DFT results

r2SCAN meta-GGA run on Be1 O1 in P63mc, beryllium-vacancy-assisted migration of beryllium-site magnesium, wurtzite, charge state -2 finished: migration barrier (within the (0 0 1) plane) = 1.75 eV, top of the highest hop in which the guest moves = 0.44 eV, upper bound on the migration barrier (in all three dimensions) = 1.86 eV
r2SCAN+rVV10 on a learned potential's paths run on Ag1 Ga1 Se3 Zn1 in Cm, silver diffusion via vacancies, ion charge: 1, path: the easiest finished: migration barrier = 0.60 eV
HSE06 hybrid DFT run on Ga1 P1 in F-43m, arsenic hopping between interstitial positions, zinc-blende, charge state -1 finished: migration barrier (in all three dimensions) = 1.08 eV
RPA+ on r2SCAN's orbitals run on ordered Si0.5Ge0.5, lithium hopping between interstitial positions, ordered zinc-blende, charge state +1 finished: migration barrier (in all three dimensions) = 0.57 eV
HSE06 hybrid DFT run on Ga1 Sb1 in F-43m, palladium hopping between interstitial positions, zinc-blende, charge state 0 finished: migration barrier (in all three dimensions) = 0.32 eV
CCSD(T) embedded in RPA+ run on Ge1 O2, copper hopping between interstitial positions, rutile, charge state +2, unpaired electrons: 1 (remark: this method missed its lab check) finished: migration barrier (along [0 0 1]) = 0.36 eV
RPA+ on HSE06's orbitals run on Si, molybdenum hopping between interstitial positions, diamond-cubic, charge state 0 (remark: At the highest saddle the closed shell isn't the lowest electronic state; If the spin changes on the way, to 2 unpaired electrons, the barrier in r2SCAN could be as low as 2.26 eV; If the spin changes on the way, to 2 unpaired electrons, the barrier in HSE06 could be as low as 2.20 eV; If the spin changes on the way, to 4 unpaired electrons, the barrier in r2SCAN in the smaller cell could be as low as 2.32 eV) finished: migration barrier (in all three dimensions) = 2.60 eV
RPA+ on r2SCAN's orbitals run on In1 P1, fluorine hopping between interstitial positions, zinc-blende, charge state -1 (remark: not checked against measurements) finished: migration barrier (in all three dimensions) = 1.08 eV
r2SCAN meta-GGA run on Au in Fm-3m, gold-vacancy-assisted migration of gold-site titanium, fcc finished: migration barrier (in all three dimensions) = 1.02 eV, top of the highest hop in which the guest moves = 1.02 eV, activation energy of diffusion = 1.41 eV, vacancy formation energy = 0.46 eV, solute-vacancy binding energy (positive if they attract) = 0.08 eV
r2SCAN on a learned potential's paths run on Hf3TiN4 in Pm-3m, N migration by the vacancy mechanism, path: the easiest finished: migration barrier = 2.78 eV
CCSD(T) embedded in RPA+ run on SnO2, Na migration by the interstitial mechanism, rutile, charge +1 (remark: this method missed its lab check) finished: migration barrier (along [0 0 1]) = 0.25 eV
HSE06 hybrid DFT run on Hf1 O2 in Pca21, oxygen-vacancy-assisted migration of oxygen-site fluorine, polar orthorhombic, charge state +3 (remark: The guest and the vacancy have formal charges of one sign, so they may repel, and be kept together only by the definition) finished: migration barrier (along [0 0 1]) = 0.58 eV, top of the highest hop in which the guest moves = 0.58 eV
HSE06 hybrid DFT run on F3 Y1, boron hopping between interstitial positions, orthorhombic, charge state +3 (remark: this method missed its lab check) finished: migration barrier (along [0 1 0]) = 1.33 eV
r2SCAN meta-GGA run on Ga1 N1 in P63mc, argon hopping between interstitial positions, wurtzite, charge state 0 finished: migration barrier (within the (0 0 1) plane) = 1.19 eV, upper bound on the migration barrier (in all three dimensions) = 1.83 eV
RPA+ on HSE06's orbitals run on AlN, Si migration by the vacancy mechanism, wurtzite, on Al's site, paired with a vacancy of Al, charge -2 (remark: this method missed its lab check) finished: migration barrier (within the (0 0 1) plane) = 3.29 eV
RPA+ on HSE06's orbitals run on Te1 Zn1, fluorine hopping between interstitial positions, zinc-blende, charge state -1 (remark: this method missed its lab check) finished: migration barrier (in all three dimensions) = 0.96 eV
HSE06 on a learned potential's paths run on Ag1 Ba1 Tb1 Te3 in Cmcm, silver hopping between interstitial positions, ion charge: 1, path: the easiest finished: migration barrier = 0.70 eV
HSE06 hybrid DFT run on BN in F-43m, Ga migration by the interstitial mechanism, zinc-blende, charge +1 finished: migration barrier (in all three dimensions) = 5.46 eV
RPA+ on HSE06's orbitals run on F1 Rb1, rubidium diffusion via vacancies, rock-salt, charge state -1 finished: migration barrier (one hop, over the shortest distance, 3.99 Å) = 0.75 eV
r2SCAN on a learned potential's paths run on Hf1 N5 Sc5 in C2/m, nitrogen hopping between interstitial positions, path: the easiest finished: migration barrier = 4.53 eV
HSE06 hybrid DFT run on Ga2 O3 in C2/m, gallium-vacancy-assisted migration of gallium-site aluminum, β-phase, charge state -3 (remark: r2SCAN's barrier changed by -0.31 eV from the smaller supercell to the larger, so it may not be converged in the cell's size) finished: migration barrier (along [0 1 0]) = 2.27 eV, top of the highest hop in which the guest moves = 2.27 eV
r2SCAN meta-GGA run on TaC in Fm-3m, Al migration by the vacancy mechanism, rock-salt, on Ta's site, paired with a vacancy of Ta (remark: The lowest form has the vacancy as far from the guest as the definition allows, so they may repel, and be kept together only by the definition) finished: migration barrier (in all three dimensions) = 5.00 eV, top of the highest hop in which the guest moves = 2.13 eV
r2SCAN on a learned potential's paths run on zinc-blende BeS, beryllium diffusion via vacancies, ion charge: 2, path: the easiest finished: migration barrier = 1.65 eV
HSE06 hybrid DFT run on In2 O3 in Ia-3, indium-vacancy-assisted migration of indium-site lanthanum, bixbyite, charge state -3 finished: migration barrier (in all three dimensions) = 2.38 eV, top of the highest hop in which the guest moves = 1.86 eV